C₂₂H₂₄N₄O₄Zn [P-1] | r2SCAN+rVV10 | average QTAIM atomic volume of N: 14.6 Å^3 | average QTAIM atomic volume of H: 6.7 Å^3 | average QTAIM atomic volume of Zn: 8.9 Å^3 | average QTAIM atomic volume of C: 10.2 Å^3 | average QTAIM atomic volume of O: 14.9 Å^3
Ag₆Au₅Sb [Immm] | r2SCAN | average QTAIM atomic volume of Ag: 16.3 Å^3 | average QTAIM atomic volume of Au: 19.5 Å^3 | average QTAIM atomic volume of Sb: 20.8 Å^3
Sc₃Zn₄Sn₂ [C2/m] | r2SCAN | average QTAIM atomic volume of Sc: 12.5 Å^3 | average QTAIM atomic volume of Zn: 18.7 Å^3 | average QTAIM atomic volume of Sn: 29.5 Å^3
CrTeBr [P3m1] | r2SCAN+rVV10 | average QTAIM atomic volume of Cr: 11.7 Å^3 | average QTAIM atomic volume of Te: 36.3 Å^3 | average QTAIM atomic volume of Br: 31.7 Å^3
Ti3N2 [P-3m1] | r2SCAN | average QTAIM atomic volume of Ti: 11.2 Å^3 | average QTAIM atomic volume of N: 11.4 Å^3
fluorcaphite (SrCa₄(PO₄)₃F) | r2SCAN | average QTAIM atomic volume of Sr: 15.5 Å^3 | average QTAIM atomic volume of Ca: 11.9 Å^3 | average QTAIM atomic volume of P: 2.8 Å^3 | average QTAIM atomic volume of O: 14.9 Å^3 | average QTAIM atomic volume of F: 17.1 Å^3
CsTlTiCl₆ [P312] | r2SCAN+rVV10 | average QTAIM atomic volume of Cs: 38.9 Å^3 | average QTAIM atomic volume of Tl: 32.3 Å^3 | average QTAIM atomic volume of Ti: 8.3 Å^3 | average QTAIM atomic volume of Cl: 33.2 Å^3
Pd₂Au₄Bi₃ [C2/m] | r2SCAN | average QTAIM atomic volume of Pd: 18.5 Å^3 | average QTAIM atomic volume of Au: 21.3 Å^3 | average QTAIM atomic volume of Bi: 21.1 Å^3